Calculated properties

formula & space group & case & functional & result \\
\hline
rhombohedral Hf$_3$ZrC$_2$N$_2$(11$\bar{2}$0) & R3m & film thickness 6.5 Å & r2SCAN & average DOS within approximately ±0.2 eV of the Fermi level 0.488 states/eV per atom \\
cubic Hf$_2$VPt & Fm$\bar{3}$m & - & rMS-RPBEl & average DOS within approximately ±0.2 eV of the Fermi level 0.941 states/eV per atom; average Fermi velocity 2.976 10⁵ m/s; spin polarisation near the Fermi level -40.24 %; maximum local spin moment 1.466 Bohr magnetons \\